Q: What does r²SCAN0 give for CsCl3 (R-3m)?
A: The unit cell volume (hexagonal axes, Z = 3) is 384.5 Å³.

Q: What does SevenNet-0 (machine-learned potential) give for Y4Ge2N (I4/mmm)?
A: The conventional cell volume is 318.7 Å³ and the number of formula units Z is 2.

Q: What does RPBE give for mullite-type BiMn2O5?
A: The cell volume (Z = 4) is 391.4 Å³ and the volume per atom is 12.23 Å³.

Task: estimate the r²SCAN result for RbYP4O12 (P21/c).
Answer: unit cell volume 963.4 Å³ and number of atoms in the cell 72

Q: What does rev-vdW-DF2 give for CsLiHfBr4Cl2 (C2)?
A: The unit cell volume is 631.9 Å³ and the number of formula units Z is 2.

Q: What does r²SCAN give for BaPdAl2O5 (C2)?
A: The cell volume (144 atoms) is 2094 Å³.

Task: estimate the MS-B86bl result for CaMgLuWO6 (Cm) (remark: doubtful: the cell isn't fully relaxed).
Answer: volume of the conventional unit cell (20 atoms) 250.8 Å³ and volume per atom 12.54 Å³

Q: What does SCAN give for zincblende mercury selenide?
A: The unit cell volume is 232.9 Å³ and the number of formula units Z is 4.

Task: estimate the GGA-PBE result for Ga5AlNAs5 (Pm).
Answer: conventional cell volume (12 atoms) 254.1 Å³ and volume per atom 21.18 Å³

Q: What does MACE-MPA-0+D3(BJ) (machine-learned potential) give for Ba2Y2Ge2O (I4/mmm)?
A: The unit cell volume is 375.4 Å³ and the number of formula units Z is 2.

Q: What does GGA-PBEsol give for Ru6Al5Ga3 (Pm)?
A: The unit cell volume is 205.0 Å³ and the number of formula units Z is 1.

Task: estimate the r²SCAN result for CdZn3Ge2O8 (R-3m).
Answer: cell volume V (hexagonal axes) 457.3 Å³ and number of formula units Z 3

Task: estimate the r²SCAN+D3(BJ) result for In2Se3S2 (Cm).
Answer: volume of the unit cell 361.9 Å³ and number of formula units Z 2

Task: estimate the r²SCAN+rVV10 result for PdSiTe4 (C2/m).
Answer: unit-cell volume 314.2 Å³ and number of atoms in the cell 12

Q: What does CHGNet 0.3.0 (machine-learned potential) give for spinel MgRh2O4?
A: The conventional cell volume (Z = 8) is 649.6 Å³.

Q: What does r²SCAN give for BaFe3NiP12 (R-3)?
A: The cell volume V (hexagonal axes) is 730.8 Å³ and the number of atoms in the cell is 51.